Calculated properties

YInP2 in P4/mmm
functional: LDA
volume of the unit cell (Z = 1): 84.68 Å³

GaNiMn in I4mm, #107
functional: r²SCAN
remark: doubtful
volume of the unit cell (6 atoms): 78.18 Å³

lithium tetrahydridogallate in Cmcm, #63
functional: r²SCAN
volume of the unit cell: 270.0 Å³
number of atoms in the cell: 24

In5GeSb3Te in P1
functional: r²SCAN+rVV10
volume of the unit cell (10 atoms): 336.9 Å³

SnCoPd2 in F-43m, #216
functional: SevenNet-0 (machine-learned potential)
volume of the unit cell (Z = 4): 249.3 Å³

NbTaC2 in Pmm2, #25
functional: MACE-MPA-0 (machine-learned potential)
volume of the unit cell: 46.94 Å³
number of formula units Z: 1

arsenopyrite-type RuSbTe
functional: r²SCAN+rVV10
volume of the unit cell (12 atoms): 265.2 Å³

VNbO4F2 in P21, #4
functional: r²SCAN+rVV10
volume of the unit cell: 416.0 Å³
number of atoms in the cell: 32

TaVN2 in P4/mmm
functional: r²SCAN
remark: doubtful
volume of the unit cell: 40.37 Å³
number of formula units Z: 1

Ga4NiHo in Cmcm, #63
functional: r²SCAN
volume of the unit cell (Z = 4): 398.2 Å³

Ba(OH)Cl·4H2O in P-1, #2
functional: r²SCAN+rVV10
volume of the unit cell: 338.2 Å³
number of formula units Z: 2

Nb2SnSrO6 in P4/mmm, #123
functional: GGA-PBEsol
volume of the unit cell: 129.9 Å³
number of atoms in the cell: 10